Comparing methods with experiment: heat capacity at 300 K

### chalcopyrite CdGeAs2
| source | value | notes |
|---|---|---|
| experiment | 96 J/(mol K) | heat capacity |
| r2SCAN+rVV10 | 94.4 J/(K mol CdGeAs2) | calculated |
| PBEsol | 94.56 J/(K mol CdGeAs2) | calculated |
| PET-OMAD-S (machine-learned potential) | 94.56 J/(K mol CdGeAs2) | calculated |

### antifluorite K2S
| source | value | notes |
|---|---|---|
| experiment | 75 J/(mol K) | heat capacity, 298 K |
| experiment | 74.7 J/(mol K) | heat capacity, 298 K |
| LDA | 73.92 J/(K mol K2S) | calculated |
| PBEsol | 74.67 J/(K mol K2S) | calculated |
| PET-OMAD-S (machine-learned potential) | 75.63 J/(K mol K2S) | calculated |

### LuVO3 perovskite
| source | value | notes |
|---|---|---|
| experiment | 99.6 J/(mol K) | heat capacity, 298 K |
| r2SCAN+U | 97 J/(K mol LuVO3) | calculated |

### 1T-NiTe2 (P-3m1)
| source | value | notes |
|---|---|---|
| experiment | 75.9 J/(mol K) | heat capacity, 298.15 K |
| PBEsol | 74.1 J/(K mol NiTe2) | calculated |
| PET-OMAD-S (machine-learned potential) | 73.77 J/(K mol NiTe2) | calculated |